| compound | symmetry | method | pressure coefficient of the mean refractive index [10⁻³ per GPa] | max. stress optical coefficient (SOC) [per TPa] | maximum acousto-optic figure of merit M_2 for longitudinal waves [10⁻¹⁵ s³/kg] | Brillouin figure (n⁷p²/ρv)_max [10⁻⁹ m² s/kg] |
|---|---|---|---|---|---|---|
| LiMgP7 | P213, No. 198 | r²SCAN+rVV10 | 60.90 | 38.78 | 118.12 | 4401 |